{"formula": "ScAl₃N₄", "sg": "#31", "xc": "hybrid DFT (HSE06)", "unit cell volume [Å³]": 180.0, "number of formula units Z": 2}